| compound | symmetry | functional | result |
|---|---|---|---|
| Mg2GaAl | P2_1/m | DFT (r2SCAN) | plasma frequency 6.22 eV; rms Fermi velocity 10.1 ×10⁵ m/s; resistivity times mean free path 13.9 ×10⁻¹⁶ Ω m²; lowest plasma frequency 4.50 eV; highest plasma frequency 7.71 eV; resistivity times mean free path along best axis 9.96 ×10⁻¹⁶ Ω m² |
| Ti4NbSiSb2 | I4/mcm | DFT (r2SCAN) | plasma frequency 2.57 eV; rms Fermi velocity 2.41 ×10⁵ m/s; resistivity times mean free path 20.5 ×10⁻¹⁶ Ω m²; lowest plasma frequency 2.19 eV; highest plasma frequency 3.20 eV; resistivity times mean free path along best axis 16.0 ×10⁻¹⁶ Ω m² |
| YPt3Ga6 | P2_1/m | DFT (r2SCAN) | plasma frequency 4.07 eV; rms Fermi velocity 5.84 ×10⁵ m/s; resistivity times mean free path 18.6 ×10⁻¹⁶ Ω m²; lowest plasma frequency 2.48 eV; highest plasma frequency 5.68 eV; resistivity times mean free path along best axis 9.73 ×10⁻¹⁶ Ω m² |
| Hf3NbGa2 | Cmmm | DFT (r2SCAN) | plasma frequency 3.41 eV; rms Fermi velocity 3.53 ×10⁵ m/s; resistivity times mean free path 16.1 ×10⁻¹⁶ Ω m²; lowest plasma frequency 2.91 eV; highest plasma frequency 3.90 eV; resistivity times mean free path along best axis 12.8 ×10⁻¹⁶ Ω m² |
| Sr2Ir4InSb3 | P-4m2 | DFT (r2SCAN) | plasma frequency 3.19 eV; rms Fermi velocity 4.24 ×10⁵ m/s; resistivity times mean free path 22.3 ×10⁻¹⁶ Ω m²; lowest plasma frequency 1.96 eV; highest plasma frequency 3.65 eV; resistivity times mean free path along best axis 16.9 ×10⁻¹⁶ Ω m² |
| Ca3Ga2Ge2 | Immm | DFT (r2SCAN) | plasma frequency 2.73 eV; rms Fermi velocity 5.42 ×10⁵ m/s; resistivity times mean free path 36.9 ×10⁻¹⁶ Ω m²; lowest plasma frequency 1.25 eV; highest plasma frequency 3.28 eV; resistivity times mean free path along best axis 22.8 ×10⁻¹⁶ Ω m² |
| Sc5Au2Si2 | Cmce | DFT (r2SCAN) | plasma frequency 2.47 eV; rms Fermi velocity 2.54 ×10⁵ m/s; resistivity times mean free path 23.0 ×10⁻¹⁶ Ω m²; lowest plasma frequency 1.47 eV; highest plasma frequency 3.09 eV; resistivity times mean free path along best axis 15.0 ×10⁻¹⁶ Ω m² |
| Au7As | Fm-3m | DFT (r2SCAN) | plasma frequency 5.83 eV; rms Fermi velocity 8.56 ×10⁵ m/s; resistivity times mean free path 12.8 ×10⁻¹⁶ Ω m² |
| MgNi2In2 | Pmmn | DFT (r2SCAN) | plasma frequency 5.83 eV; rms Fermi velocity 6.57 ×10⁵ m/s; resistivity times mean free path 9.92 ×10⁻¹⁶ Ω m²; lowest plasma frequency 5.21 eV; highest plasma frequency 6.35 eV; resistivity times mean free path along best axis 8.35 ×10⁻¹⁶ Ω m² |
| La3CoSb | Pm-3m | r2SCAN+rVV10 | plasma frequency 2.82 eV; rms Fermi velocity 3.55 ×10⁵ m/s; resistivity times mean free path 25.2 ×10⁻¹⁶ Ω m² |
| BaPd2Au3 | P6/mmm | DFT (r2SCAN) | plasma frequency 4.88 eV; rms Fermi velocity 8.37 ×10⁵ m/s; resistivity times mean free path 17.9 ×10⁻¹⁶ Ω m²; lowest plasma frequency 4.72 eV; highest plasma frequency 4.96 eV; resistivity times mean free path along best axis 17.2 ×10⁻¹⁶ Ω m² |
| Ba4ZnGa3 | Pmm2 | DFT (r2SCAN) | plasma frequency 2.57 eV; rms Fermi velocity 3.38 ×10⁵ m/s; resistivity times mean free path 27.0 ×10⁻¹⁶ Ω m²; lowest plasma frequency 1.59 eV; highest plasma frequency 3.64 eV; resistivity times mean free path along best axis 14.2 ×10⁻¹⁶ Ω m² |
| La2Zn3Al | Fmmm | DFT (r2SCAN) | plasma frequency 2.70 eV; rms Fermi velocity 3.01 ×10⁵ m/s; resistivity times mean free path 22.5 ×10⁻¹⁶ Ω m²; lowest plasma frequency 2.65 eV; highest plasma frequency 2.79 eV; resistivity times mean free path along best axis 20.5 ×10⁻¹⁶ Ω m² |
| Ni2Cu3Au2 | C2/m | DFT (r2SCAN) | plasma frequency 5.02 eV; rms Fermi velocity 5.48 ×10⁵ m/s; resistivity times mean free path 11.6 ×10⁻¹⁶ Ω m²; lowest plasma frequency 4.67 eV; highest plasma frequency 5.34 eV; resistivity times mean free path along best axis 10.5 ×10⁻¹⁶ Ω m² |
| MnNiRh2 | I-4m2 | DFT (r2SCAN) | plasma frequency 3.82 eV; rms Fermi velocity 2.78 ×10⁵ m/s; resistivity times mean free path 11.1 ×10⁻¹⁶ Ω m²; lowest plasma frequency 2.58 eV; highest plasma frequency 4.30 eV; resistivity times mean free path along best axis 9.07 ×10⁻¹⁶ Ω m² |
| BaTiTe3 | C222_1 | r2SCAN+rVV10 | plasma frequency 1.51 eV; rms Fermi velocity 4.18 ×10⁵ m/s; resistivity times mean free path 94.3 ×10⁻¹⁶ Ω m²; lowest plasma frequency 1.02 eV; highest plasma frequency 2.18 eV; resistivity times mean free path along best axis 45.9 ×10⁻¹⁶ Ω m² |
| Ba6Au3O | Cmc2_1 | DFT (r2SCAN) | plasma frequency 1.35 eV; rms Fermi velocity 1.82 ×10⁵ m/s; resistivity times mean free path 52.8 ×10⁻¹⁶ Ω m²; lowest plasma frequency 1.09 eV; highest plasma frequency 1.55 eV; resistivity times mean free path along best axis 42.8 ×10⁻¹⁶ Ω m² |
| CuAg14Au | Amm2 | DFT (r2SCAN) | plasma frequency 7.83 eV; rms Fermi velocity 12.1 ×10⁵ m/s; resistivity times mean free path 10.4 ×10⁻¹⁶ Ω m²; lowest plasma frequency 7.61 eV; highest plasma frequency 7.96 eV; resistivity times mean free path along best axis 10.0 ×10⁻¹⁶ Ω m² |
| Sr3Zn4Si4 | Immm | DFT (r2SCAN) | plasma frequency 3.00 eV; rms Fermi velocity 5.26 ×10⁵ m/s; resistivity times mean free path 31.6 ×10⁻¹⁶ Ω m²; lowest plasma frequency 1.32 eV; highest plasma frequency 3.63 eV; resistivity times mean free path along best axis 21.9 ×10⁻¹⁶ Ω m² |
| Sc2PtAl | Pmm2 | DFT (r2SCAN) | plasma frequency 3.82 eV; rms Fermi velocity 5.38 ×10⁵ m/s; resistivity times mean free path 18.7 ×10⁻¹⁶ Ω m²; lowest plasma frequency 2.06 eV; highest plasma frequency 5.22 eV; resistivity times mean free path along best axis 10.9 ×10⁻¹⁶ Ω m² |
| MgGaSn2 | P4/mmm | DFT (r2SCAN) | plasma frequency 8.99 eV; rms Fermi velocity 13.5 ×10⁵ m/s; resistivity times mean free path 8.65 ×10⁻¹⁶ Ω m²; lowest plasma frequency 7.62 eV; highest plasma frequency 9.59 eV; resistivity times mean free path along best axis 7.77 ×10⁻¹⁶ Ω m² |
| Ag2Au5 | C2/c | DFT (r2SCAN) | plasma frequency 7.46 eV; rms Fermi velocity 11.9 ×10⁵ m/s; resistivity times mean free path 10.8 ×10⁻¹⁶ Ω m²; lowest plasma frequency 7.13 eV; highest plasma frequency 7.67 eV; resistivity times mean free path along best axis 10.3 ×10⁻¹⁶ Ω m² |
| Mg5Ga3 | Fmmm | DFT (r2SCAN) | plasma frequency 7.38 eV; rms Fermi velocity 10.8 ×10⁵ m/s; resistivity times mean free path 10.4 ×10⁻¹⁶ Ω m²; lowest plasma frequency 6.80 eV; highest plasma frequency 7.79 eV; resistivity times mean free path along best axis 9.72 ×10⁻¹⁶ Ω m² |
| YMg5Ir2 | Immm | DFT (r2SCAN) | plasma frequency 4.40 eV; rms Fermi velocity 6.52 ×10⁵ m/s; resistivity times mean free path 17.6 ×10⁻¹⁶ Ω m²; lowest plasma frequency 4.07 eV; highest plasma frequency 4.64 eV; resistivity times mean free path along best axis 15.7 ×10⁻¹⁶ Ω m² |